C₁₁H₉ClO₄ in P2₁, no. 4 | r2SCAN+rVV10 shifted to the HSE06 gap | refractive index at long wavelengths: 1.91 | electronic permittivity: 3.66 | refractive index at 589 nm: 2.08 | birefringence at long wavelengths: 0.641 | birefringence at 589 nm: 0.942 | onset of direct absorption at 1 per μm: 2.93 eV
CsRbFe2I8 in C2/m | r2SCAN+U+rVV10 | energy above hull: 66 meV/atom | density: 4.08 g/cm³ | formation energy with spin-orbit coupling: -0.751 eV/atom